Calculated properties

Compound; Symmetry; measured; Method; Formation energy from the elements [eV atom⁻¹]
NiIn2; I4/mcm, No. 140; -; DFT (LDA); -0.12
FeLiSi2O6 pyroxene; C2/c, No. 15; -; DFT-PBE; -2.29
MgF2; C2/m, No. 12; MgF2 (P42/mnm): formation enthalpy -3.883 eV/atom (298 K, fluorine bomb calorimetry); r2SCAN+rVV10; -3.83
CuLiCl2; P63/mmc, No. 194; -; DFT-r2SCAN; -1.27
Cu3Te2Se; Pmmn, No. 59; -; r2SCAN+rVV10; -0.10
AsCl5; R3m; -; r2SCAN+D4; -0.60
layered RhLiO2; -; -; SCAN; -1.55
IrGeP; Pmn21, No. 31; -; r2SCAN+rVV10; -0.54
PtGeS3; Pmma, No. 51; -; HSE06+D3; -0.45
Co3LiO5; P-1, No. 2; -; r2SCAN+U; -1.36
AlSc2; P63/mmc, No. 194; -; DFT-r2SCAN; -0.40
BiTe2O5Br; P4/mmm, No. 123; -; r2SCAN+rVV10; -1.05